Calculated properties

crystal, space group, functional, result
nickel monosilicide (NiSi), P4/mmm, vdW-DF-cx, cell volume 22.62 Å³; number of formula units Z 1
Sc2Ag3Ga2 intermetallic, Cmmm, GGA-PBEsol, cell volume 246.1 Å³; number of atoms in the cell 14
fcc palladium, -, AM05, cell volume 57.93 Å³; number of atoms in the cell 4
CuAu-ordered InGaP2, P-4m2, PW91, cell volume 95.90 Å³; number of atoms in the cell 4; volume per atom 23.98 Å³